Computed values

Q: What does DFT-r2SCAN give for the Sc-V-Pt compound ScVPt<sub>6</sub> (P4/mmm)?
A: The V/N is 15.3 A^3/atom.

Q: What does DFT-r2SCAN give for the calcium hafnium oxide CaHf<sub>2</sub>O<sub>5</sub> (P2<sub>1</sub>/c)?
A: The V/N is 11.1 A^3/atom.